Computed values

HfTi2N4 (space group Cmcm)
functional: HSE06+SOC
undoped Seebeck coefficient at room temperature: -10 μV/K
undoped Seebeck coefficient at 600 K: -12 μV/K
undoped Seebeck coefficient at 900 K: -12 μV/K

sodium orthothioborate (Na3BS3) (space group C2/c), substitutional arsenic on the sulfur site (AsS) (site 2 of 2), 1 in 12
functional: DD-r²SCANH
theoretical maximum gap around the Fermi energy: 2.927 eV
theoretical gap between the highest occupied and lowest unoccupied levels: 2.927 eV
total magnetization of the cell: 1 μB
largest local magnetic moment (spin contribution): 0.256 μB